Calculated properties

NbO(AsO4) in P4/n, tetragonal, 300 K; r2SCAN; lattice thermal conductivity κL in the a direction 11 W/m·K; κL,b 11 W/m·K; lattice part of the thermal conductivity along c 5.8 W/m·K
YSnF7 in P21, monoclinic; r2SCAN; electron Fröhlich parameter αe 4.78; stabilisation energy of the electron polaron 248 meV; polaron mass for electrons 2.9 m_0; effective LO phonon energy ħω_LO 48 meV
PdP2O6 in Pmna, orthorhombic; r2SCAN; phonon contribution to the Helmholtz free energy (T = 50 K) 98 meV/atom; phonon contribution to the Helmholtz free energy (T = 100 K) 97 meV/atom; phonon contribution to the Helmholtz free energy (T = 200 K) 90 meV/atom; phonon contribution to the Helmholtz free energy (T = 298 K) 77 meV/atom; phonon contribution to the Helmholtz free energy (T = 600 K) 7 meV/atom; phonon contribution to the Helmholtz free energy (T = 1000 K) -136 meV/atom
NbRh on BP(110); r2SCAN with HSE06 band edges (remark: this method failed its lab check); n-type barrier height 1.36 eV; p-type barrier height 0.59 eV
Zr2Ta3Ir in P63/mmc, hexagonal; r2SCAN; principal EFG component Vzz at the Zr site -4.87 ×10²¹ V/m²; quadrupole asymmetry parameter for zirconium 0.00; Zr NQCC (absolute value) 20.7 MHz; highest NQR transition frequency for Zr 6.21 MHz; principal EFG component Vzz at the Ta site 9.27 ×10²¹ V/m²
BaSrF4 in P4/mmm, tetragonal, 300 K; r2SCAN; phonon thermal conductivity in the a direction inside one 100 nm grain 4.1 W/m·K; single-grain lattice thermal conductivity κl (b axis, 100 nm grain) 4.1 W/m·K; lattice thermal conductivity along the c axis within a single 100 nm grain 3.2 W/m·K
Sc3P2Se in P63/mmc, hexagonal; r2SCAN; bulk elastic modulus 98 GPa
HgGa4As4S in R3m, rhombohedral, 300 K; r2SCAN; median group velocity of heat-carrying phonons along the direction of highest thermal conductivity 1.7 km/s; median lifetime of phonons carrying heat along the best-conducting direction 13 ps
Y2Cr4Si3C3 in C2/c, monoclinic; r2SCAN; electronic DOS at the Fermi energy 0.20 per eV per atom
TaNi15Ge4 in P4/mmm, tetragonal; r2SCAN; imaginary dielectric function ε2 (interband only) at 3 eV 13; imaginary dielectric function ε2 (interband only) at 5 eV 8.6
U3Co2Ge7 in Cmmm; r2SCAN; n(Ge 4s) per atom summed over filled states 1.3; band center ε_4s − EF of occupied Ge states -8.81 eV; n(Ge 4p) per atom summed over filled states 2.5; band center ε_4p − EF of occupied Ge states -3.39 eV
CaMgZn2Al in I-4m2, -0.75% biaxial strain in the (001) plane; HSE06; computed band gap Eg 0.00 eV